According to r²SCAN+rVV10 shifted to the HSE06 gap, triclinic C$_{20}$H$_{24}$N$_2$ (space group #2) has a refractive index n at 15° from [100] (λ = 589 nm) of 1.59, an index of refraction at 589 nm for light polarized 21° from the c-axis of 1.80 and a refractive index at 589 nm for light polarized at 51° to b of 1.94.

According to r²SCAN shifted to the HSE06 gap, monoclinic Cs$_3$KRe$_2$O$_8$ (space group #12) has a refractive index n at 41° from [100] (λ = 589 nm) of 1.80, an index of refraction for b-polarized light (589 nm) of 1.84 and an index of refraction at 589 nm for light polarized 38° from the c-axis of 1.92.

According to r²SCAN shifted to the HSE06 gap, K7CaY2B15O30 (space group R32) has an index of refraction at 589 nm for light polarized perpendicular to the c-axis of 1.54 and a refractive index at 589 nm for light polarized along c of 1.55.

According to r²SCAN+rVV10 shifted to the HSE06 gap, orthorhombic FrNa$_2$BS$_3$ (space group #59) has an index of refraction for a-polarized light (589 nm) of 2.06, an index of refraction for b-polarized light (589 nm) of 1.86 and a refractive index at 589 nm for light polarized along c of 2.07.

According to r²SCAN+U shifted to the HSE06 gap, triclinic V$_5$W$_3$O$_{20}$ (space group #1) has an index of refraction at 589 nm for light polarized 55° from the c-axis of 2.26, a refractive index n at 28° from [100] (λ = 589 nm) of 2.37 and an index of refraction at 589 nm for light polarized 35° from the c-axis of 2.61.

At the r²SCAN+rVV10 shifted to the HSE06 gap level, tetragonal Na$_2$AgBr$_2$Cl (space group #139) shows an index of refraction at 589 nm for light polarized perpendicular to the c-axis of 1.84 and a refractive index at 589 nm for light polarized along c of 1.87.

According to r²SCAN shifted to the HSE06 gap, orthorhombic AmZrO$_3$ (space group #62) has an index of refraction for a-polarized light (589 nm) of 3.22, an index of refraction for b-polarized light (589 nm) of 3.15 and a refractive index at 589 nm for light polarized along c of 3.12.

According to r²SCAN shifted to the HSE06 gap with spin–orbit coupling, Sr4BiSbO (space group Cmcm) has an index of refraction for a-polarized light (589 nm) of 3.20, an index of refraction for b-polarized light (589 nm) of 3.39 and a refractive index at 589 nm for light polarized along c of 3.20.

According to r²SCAN shifted to the HSE06 gap, Ba5Ta4O15 (space group P-3m1) has an index of refraction at 589 nm for light polarized perpendicular to the c-axis of 2.14 and a refractive index at 589 nm for light polarized along c of 2.05.

According to r²SCAN+rVV10 shifted to the HSE06 gap, rhombohedral Cs$_2$K$_2$HgBi$_2$ (space group #166) has an index of refraction at 589 nm for light polarized perpendicular to the c-axis of 2.71 and a refractive index at 589 nm for light polarized along c of 5.15.

According to r²SCAN+rVV10 shifted to the HSE06 gap, monoclinic C$_8$H$_{20}$AuF$_6$N$_4$P (space group #12) has an index of refraction for b-polarized light (589 nm) of 1.55, a refractive index n at 39° from [100] (λ = 589 nm) of 1.64 and an index of refraction at 589 nm for light polarized 31° from the c-axis of 1.71.

According to r²SCAN shifted to the HSE06 gap, tetragonal Ba$_3$Y$_2$O$_6$ (space group #139) has an index of refraction at 589 nm for light polarized perpendicular to the c-axis of 1.93 and a refractive index at 589 nm for light polarized along c of 2.01.